DFT results

## tetragonal VMnSi4 (space group No. 123)
DFT-PBE results
unit-cell volume (Z = 1): 73.44 Å³
volume per atom: 12.24 Å³

## BaAgI3 (space group C2/m)
r2SCAN+D4 results
unit-cell volume (20 atoms): 815.9 Å³
volume per atom: 40.79 Å³

## hexagonal SnAl2 (space group No. 180)
DFT-PBEsol results
unit-cell volume: 180.7 Å³
number of formula units Z: 3

## Bi4Sb4S6Te5Se (space group Pm)
PBE+D3(BJ) results
unit-cell volume: 559.3 Å³
number of formula units Z: 1

## SrAg2 (space group Imma)
PET-OMat-S (machine-learned potential) results
unit-cell volume (12 atoms): 316.7 Å³

## trigonal Ga3Al3N4Sb2 (space group No. 156)
DFT-r2SCAN results
unit-cell volume: 193.3 Å³
number of atoms in the cell: 12
volume per atom: 16.11 Å³

## cubic RuSe2 (ruthenium diselenide) (space group No. 205)
revPBE results
unit-cell volume (12 atoms): 218.3 Å³

## Ni (nickel)
ADP (force field) results
unit-cell volume (4 atoms): 43.61 Å³